DFT results

Compound	Space group	Functional	Atomic volume [A^3/atom]
PdCuGa₂	Fm-3m	GAM	14.6